Crystal  Symmetry  System  Functional  Result
AgMnO4  P21/c  Sr on Ag's site, in equilibrium with the phases into which the crystal would decompose  r2SCAN with HSE06 band edges  defect formation enthalpy with the Fermi energy at midgap 0.04 eV
Ti5Co4Cu  P4/mmm  -  PBEsol+DMFT  largest screened d-shell local moment in the paramagnetic phase 0.406 Bohr magnetons; largest unscreened (instantaneous) d-shell local moment 1.661 Bohr magnetons; effective mass enhancement 1.484
bilayer with GaSe on top of antimonene  -  -  r2SCAN+rVV10  Eb 11.12 meV Å⁻²; separation between the two sheets 3.757 Å; interface dipole potential step -0.053 eV
Sc3HfN4  R-3m  -  r2SCAN  total magnetic moment per atom 0.00 Bohr magnetons per atom